Calculated properties

1. a-Sr0.2Ti0.2O0.6, nitrogen interstitial, average over sites: HSE06 (remark: this method missed its lab check; a learned potential made the glass) ε_vert(-1→0) − E_VBM 1.11 eV, E_C − E_t, vertical transition -1 → 0 3.69 eV, ε_vert(-2→-1) − E_VBM 0.79 eV, E_C − E_t, vertical transition -2 → -1 4.02 eV, ε_vert(-2→-3) − E_VBM 4.12 eV, E_C − E_t, vertical transition -2 → -3 0.68 eV
2. a-Al0.25Hf0.125O0.625, iridium substitutional on aluminum, average over sites: HSE06 (remark: this method missed its lab check; a learned potential made the glass) ε_vert(0→+1) − E_VBM 1.04 eV, E_C − E_t, vertical transition 0 → +1 4.69 eV, ε_vert(0→-1) − E_VBM 5.59 eV, E_C − E_t, vertical transition 0 → -1 0.20 eV, ε_vert(-1→0) − E_VBM 1.79 eV, E_C − E_t, vertical transition -1 → 0 3.94 eV